C3H9BF3P in P21/m by r2SCAN+rVV10 → density of states effective mass for electrons 1.9 m_e, N_C (300 K) 6.7e+19 per cm³, energy of the next conduction band above the lowest one 0.11 eV, hole effective mass 2.3 m_e, hole density-of-states effective mass 6.3 m_e, N_V (300 K) 4e+20 per cm³
SrGe3S4 in Pm by r2SCAN + SOC (remark: The undoped crystal's own electrons and holes change the coefficient by 10 μV/K or more up to 10¹⁸ per cm³ at 900 K, and the second set's often at heavier doping and lower temperature too. Those values hang on the gap, and on giving electrons and holes the same relaxation time. r2SCAN usually makes a gap too narrow. HSE06 gives these bands a gap of 1.19 eV) → Seebeck coefficient along the maximum-conductivity direction at zero doping and T = 600 K -462 uV/K, Seebeck coefficient along the maximum-conductivity direction at zero doping and T = 900 K -299 uV/K, undoped Seebeck coefficient along the second-best conducting direction at 600 K -408 uV/K, undoped Seebeck coefficient along the second-best conducting direction at 900 K -248 uV/K, zero-doping Seebeck coefficient at 600 K in the third most conductive principal direction 252 uV/K, zero-doping Seebeck coefficient at 900 K in the third most conductive principal direction 177 uV/K
MgZrIrTl in F-43m by PET-MAD-S 1.6 (machine-learned potential) → lowest Γ-point phonon frequency excluding acoustic modes (imaginary reported as negative) 108.4 cm-1
La2CrMoO8 in C2, +2% uniaxial strain along [001] by r2SCAN → lowest Γ-point phonon frequency excluding acoustic modes (imaginary reported as negative) 78.88 cm-1
Y3MgPt12 in P4/mmm by r2SCAN → imaginary part of the interband dielectric function at 3 eV 15, imaginary part of the interband dielectric function at 5 eV 9.9
B20 RhGe by r2SCAN → Re(ε) at 633 nm 19, imaginary part of the relative permittivity at 633 nm 15
Na5LiO6 in Cm by PBEsol → average high-frequency dielectric constant 2.540, zero-frequency electronic refractive index (directional average) 1.594
SnBi in P4/nmm by r2SCAN+rVV10 → number of electrons in occupied 5s states per Sn atom 1.7, Sn 5s-band center vs. E_F (occupied states) -6.72 eV, number of electrons in occupied 5p states per Sn atom 2.2, Sn 5p-band center vs. E_F (occupied states) -3.19 eV, number of electrons in occupied 6s states per Bi atom 1.8, Bi 6s-band center vs. E_F (occupied states) -10.87 eV
Ag2ZrTi2S6 in P-31m by r2SCAN → ρ 4.59 g/cm³
CaCu6Zn6 in Immm by r2SCAN → absorption cross section per unit volume of a small sphere in water from 400 to 700 nm 19 μm²/μm³, absorption cross section per unit volume of a small sphere in water from 700 to 1350 nm 1.8 μm²/μm³
SiC6N4H8F6 in Cmmm by r2SCAN + SOC → magnitude of the valence-band spin splitting 0.00 meV, spin-splitting parameter α of the valence band 0.00 eV Å, spin splitting of the conduction band 0.00 meV, spin-splitting parameter α of the conduction band 0.00 eV Å
SrNi2(PO4)2·2H2O in C2/m, (20-1) face, top layer half a layer of SrNi2, then 2 O, from the bulk band edges by r2SCAN+U → surface ionization potential (IP) 5.80 eV